Calculated properties

- monoclinic Ge2 P1 Pd8 (C2/m): DFT-r2SCAN ωp 4.39 eV, r.m.s. Fermi speed 5.93 ×10⁵ m/s, ρ·λ 16.0 ×10⁻¹⁶ Ω m², minimum plasma frequency 3.38 eV, maximum plasma frequency 5.32 eV, ρ × λ (best axis) 11.9 ×10⁻¹⁶ Ω m²
- hexagonal B2 Ni13 Yb3 (P6/mmm): DFT-r2SCAN ωp 2.87 eV, r.m.s. Fermi speed 1.69 ×10⁵ m/s, minimum plasma frequency 2.75 eV, maximum plasma frequency 3.11 eV
- Ba5AuIn4 (P4/mmm): DFT-r2SCAN ωp 3.72 eV, r.m.s. Fermi speed 5.34 ×10⁵ m/s, ρ·λ 20.6 ×10⁻¹⁶ Ω m², minimum plasma frequency 2.96 eV, maximum plasma frequency 4.05 eV, ρ × λ (best axis) 17.0 ×10⁻¹⁶ Ω m²
- monoclinic Ba2 In1 Zn2 (C2/m): DFT-r2SCAN ωp 2.30 eV, r.m.s. Fermi speed 2.97 ×10⁵ m/s, ρ·λ 30.2 ×10⁻¹⁶ Ω m², minimum plasma frequency 2.14 eV, maximum plasma frequency 2.40 eV, ρ × λ (best axis) 27.3 ×10⁻¹⁶ Ω m²
- orthorhombic Mo5 Ta1 (Cmmm): DFT-r2SCAN ωp 6.97 eV, r.m.s. Fermi speed 7.95 ×10⁵ m/s, ρ·λ 8.57 ×10⁻¹⁶ Ω m², minimum plasma frequency 6.85 eV, maximum plasma frequency 7.19 eV, ρ × λ (best axis) 8.30 ×10⁻¹⁶ Ω m²
- hexagonal Co12 P7 Y2 (P-6): DFT-r2SCAN ωp 1.42 eV, r.m.s. Fermi speed 1.65 ×10⁵ m/s, ρ·λ 46.2 ×10⁻¹⁶ Ω m², minimum plasma frequency 1.36 eV, maximum plasma frequency 1.53 eV, ρ × λ (best axis) 39.1 ×10⁻¹⁶ Ω m²
- Th6RuTe2 (P-62m): r2SCAN+rVV10 ωp 3.36 eV, r.m.s. Fermi speed 3.55 ×10⁵ m/s, ρ·λ 16.6 ×10⁻¹⁶ Ω m², minimum plasma frequency 2.74 eV, maximum plasma frequency 4.34 eV, ρ × λ (best axis) 10.8 ×10⁻¹⁶ Ω m²
- tetragonal Ca1 N1 Sr2 Zn1 (P4/mmm): r2SCAN+rVV10 ωp 2.35 eV, r.m.s. Fermi speed 3.81 ×10⁵ m/s, ρ·λ 36.9 ×10⁻¹⁶ Ω m², minimum plasma frequency 1.59 eV, maximum plasma frequency 3.39 eV, ρ × λ (best axis) 20.8 ×10⁻¹⁶ Ω m²
- monoclinic Nd3 Pt7 Sb4 (C2/m): DFT-r2SCAN ωp 3.09 eV, r.m.s. Fermi speed 4.12 ×10⁵ m/s, ρ·λ 22.7 ×10⁻¹⁶ Ω m², minimum plasma frequency 2.23 eV, maximum plasma frequency 3.88 eV, ρ × λ (best axis) 15.3 ×10⁻¹⁶ Ω m²
- tetragonal Pd2 Rh5 Ru1 (I4/mmm): DFT-r2SCAN ωp 6.26 eV, r.m.s. Fermi speed 4.11 ×10⁵ m/s, ρ·λ 5.62 ×10⁻¹⁶ Ω m², minimum plasma frequency 5.39 eV, maximum plasma frequency 6.65 eV, ρ × λ (best axis) 5.00 ×10⁻¹⁶ Ω m²
- monoclinic Al4 Ge4 La3 (C2/m): DFT-r2SCAN ωp 2.99 eV, r.m.s. Fermi speed 5.11 ×10⁵ m/s, ρ·λ 30.3 ×10⁻¹⁶ Ω m², minimum plasma frequency 2.44 eV, maximum plasma frequency 3.27 eV, ρ × λ (best axis) 25.6 ×10⁻¹⁶ Ω m²
- cubic H1 In2 Pt6 (Fm-3m): DFT-r2SCAN ωp 3.67 eV, r.m.s. Fermi speed 3.88 ×10⁵ m/s, ρ·λ 15.7 ×10⁻¹⁶ Ω m²